{"formula": "ZrSi5C6", "sg": "P3m1", "xc": "PBEsol", "unit cell volume [Å³]": 135.4, "number of atoms in the cell": 12}
{"formula": "TlV6S8", "sg": "P-3", "xc": "LDA", "cell volume [Å³]": 220.3, "number of formula units Z": 1}